Computed values

- wurtzite-derived ZnSiN2: GGA-PBEsol computed band-gap energy 3.2 eV
- HfCoNiSi2 (F222), I-4m2 order: GGA-PBE computed band-gap energy 0.0 eV
- Hf4Ta3N8 (R3m), ISPIN = 1: r²SCAN computed band-gap energy 0.0 eV
- baddeleyite-type TaON: HSE06 computed band-gap energy 3.1 eV [measured: band gap 2.4 eV]
- AgCuSn3 (P3m1): GGA-PBEsol computed band-gap energy 0.0 eV
- Li2TeO3 (C2/c): r²SCAN+rVV10 computed band-gap energy 3.9 eV
- PbSe, sheet, bilayer, 0° twist, Pb at the hollow site: HSE06 computed band-gap energy 0.5 eV
- CaC2 (I4/mmm), at p = 15 GPa: HSE06@PBE computed band-gap energy 1.6 eV